crystal & space group & functional & mean coefficient of linear thermal expansion at T = 300 K [ppm/K] & Gruneisen gamma at 300 K & Cp at 300 K [J/(mol K)] & S at 298.15 K [J/(mol K)] & experiment \\
\hline
As₃Mg₆Sb & No. 8 & PBEsol & 18.21 & 1.656 & 239.5 & 337.4 & - \\
rock-salt TiN & Fm-3m & PBEsol & 6.707 & 1.842 & 37.36 & 29.84 & linear thermal expansion coefficient 9.35 10⁻⁶/K (cubic), heat capacity 8.86 cal/(mol K) (298.15 K, low-temperature calorimetry), standard entropy 30.3 J/(mol K) (cubic, 298 K) \\